| formula | symmetry | functional | remark | result |
|---|---|---|---|---|
| RuMn2Te6 | P-31m, No. 162 | r²SCAN+rVV10 | - | density 7.06 g/cm³ |
| CuBe2 | Fd-3m | r2SCAN | - | plasma energy 5.9 eV; root mean square Fermi speed 0.92 ×10⁶ m/s; states of both spins at Fermi level 0.14 per eV per atom; electron phonon coupling lambda 0.17; transport electron phonon coupling 0.18; phonon energy below which half of the transport coupling lies 43 meV |
| Li (110) grown on RhTe (10-11), lattice match 4 | - | r²SCAN+rVV10 | - | work of separation 1.44 J/m²; shortest distance across 2.44 Å; contact potential -1.40 eV |
| platinum tetrafluoride (PtF4) | Fdd2, No. 43 | r2SCAN | signs depend on the cell's orientation | piezoelectric stress coefficient (e15) -0.09 C/m²; piezoelectric stress coefficient (e24) -0.08 C/m²; piezoelectric stress coefficient (e31) -0.36 C/m²; piezoelectric stress coefficient (e32) -0.37 C/m²; piezoelectric stress coefficient (e33) -0.30 C/m² |